Calculated properties

Au<sub>2</sub>O<sub>10</sub>Pd<sub>7</sub> (No. 80) (gap: HSE06, wavelength: 193, period: 100, width: 30, height: 150) was studied in Meep, on r2SCAN, where its extinction ratio of the wire grid at 193 nm equals 27.0 dB and its transmittance of the wire-grid polariser at a wavelength of 193 nm equals 28 %.